Computed values

formula & symmetry & method & remark & result \\
\hline
SnZn$_{2}$SrGe & #107 & HSE & - & unit-cell volume (Z = 2) 228.6 Å³ \\
Sn$_{3}$CuAg & #156 & r²SCAN & - & cell volume (Z = 1) 114.3 Å³; volume per atom 22.86 Å³ \\
Zr$_{3}$Hf$_{2}$N$_{5}$ & #139 & GGA-PBEsol & - & volume of the conventional unit cell (20 atoms) 232.7 Å³ \\
BiAu$_{2}$In & #51 & r²SCAN & - & unit cell volume (Z = 2) 194.3 Å³ \\
LiP$_{3}$O$_{8}$ & #12 & MACE-MPA-0 (machine-learned potential) & doubtful: it relaxed to a cell whose proportions differ from the given one's by over 8% & unit-cell volume (Z = 2) 310.7 Å³ \\
C15 Cr$_{2}$Ti & - & HSEsol & - & volume of the unit cell 304.1 Å³; number of formula units Z 8; volume per atom 12.67 Å³ \\
Ti2CoCu & P4/mmm & r2SCAN+rVV10 & doubtful & unit cell volume 55.05 Å³; number of formula units Z 1 \\
RhNiSc$_{2}$ & #123 & r²SCAN & - & unit cell volume (Z = 1) 64.60 Å³ \\